Crystal & Symmetry & Case & Functional & Result \\
\hline
L21 AlTaNi$_2$ & - & (110) surface plane & RPBE & adsorption energy of Cl by RPBE -1.97 eV; adsorption energy of OH by RPBE -1.58 eV; adsorption energy of Cl less that of OH by RPBE -0.40 eV \\
IrPd2Zn3 & Cmmm & - & DFT-r2SCAN & density 12.11 g/cm³; cohesive energy 3.79 eV/atom; states at Fermi level 0.16 per eV per atom \\
ordered Mg$_{0.5}$Zn$_{0.5}$O & R$\bar{3}$m & - & DFT-PBEsol & lattice constant a 3.007 Å; lattice constant c 14.62 Å; density 5.295 g/cm³; mean distance to the nearest neighbour 2.111 Å; shortest distance from Zn to its first shell of neighbours 2.141 Å; longest distance from Zn to its first shell of neighbours 2.141 Å \\
lead zirconate titanate 50/50 & Pmm2 & substitutional Hf on the Zr site (Hf$_{\mathrm{Zr}}$), 1 in every 4 substituted & PBE0 & computed widest gap near the Fermi level 4.128 eV; computed gap between filled and empty levels 4.128 eV \\
ScKCs$_2$I$_6$ & Fm$\bar{3}$m & - & r2SCAN+rVV10 & net moment 0.0 μB/atom \\
ThCr2Si2-type Rh$_2$BaAs$_2$ & I4/mmm & - & DFT-r2SCAN & density of states within about 0.2 eV of the Fermi level 0.671 states/eV per atom \\
ordered Cd$_{0.5}$Zn$_{0.5}$O & P3m1 & (11$\bar{2}$0) surface plane, slab thickness = 6.8 Å & MACE-MPA-0 (machine-learned potential) & surface energy 0.6 J/m2 \\
Ni$_2$ScP$_2$ & I4/mmm & - & DFT-r2SCAN & shear modulus 84 GPa; Young's modulus 216 GPa \\